{"compound": "Ca2NbN2", "space_group": "#164", "method": "r²SCAN+rVV10", "total spin moment [μB/formula unit]": 0.00}
{"compound": "Li2ZnF4", "space_group": "#12", "method": "r2SCAN meta-GGA", "total magnetic moment [μB/formula unit]": 0.00}
{"compound": "Tb3SnB", "space_group": "#221", "method": "r2SCAN meta-GGA", "remark": "4f moments left out", "net moment [μB/formula unit]": 0.00}
{"compound": "Sr2MnP2", "space_group": "#72", "method": "r2SCAN meta-GGA", "magnetic moment [μB/formula unit]": 0.00}
{"compound": "Na2YHgF8", "space_group": "#2", "method": "r2SCAN meta-GGA", "magnetic moment [μB/formula unit]": 0.00}
{"compound": "inverse spinel zinc orthostannate", "space_group": "#91", "method": "HSE06 hybrid DFT", "total spin moment per formula unit [μB]": 0.00}
{"compound": "barium iron molybdate", "space_group": "#123", "method": "GGA-PBE", "net moment per formula unit [μB]": 3.77}
{"compound": "TiMnPdCd", "space_group": "#47", "method": "r²SCAN-L", "remark": "doubtful; another spin order may be lower", "total spin moment per formula unit [μB]": 1.26}
{"compound": "beta-dichromium nitride", "method": "GGA-PBEsol", "total magnetic moment per formula unit [μB]": 0.00}
{"compound": "CuTi2Se4", "space_group": "#12", "method": "r2SCAN meta-GGA", "total spin moment [μB per formula unit]": 0.00}
{"compound": "SrEuAg2Sb2", "space_group": "P-3m1", "method": "r²SCAN+rVV10", "magnetic moment [μB/formula unit]": 0.00}
{"compound": "V4P3", "space_group": "#63", "method": "r2SCAN meta-GGA", "net magnetic moment [μB/formula unit]": 0.00}
{"compound": "PdIn3", "space_group": "#123", "method": "r2SCAN meta-GGA", "magnetic moment per formula unit [μB]": 0.00}
{"compound": "Au5Bi2Sb4", "space_group": "P-3m1", "method": "r²SCAN+D4", "total spin moment [μB/formula unit]": 0.00}
{"compound": "CaBe2Ge2-type LaIr2Si2", "method": "GGA-PBE", "total magnetic moment per formula unit [μB]": 0.00}
{"compound": "zinc-blende SrO", "space_group": "F-43m", "method": "r2SCAN meta-GGA", "net magnetic moment [μB per formula unit]": 0.00}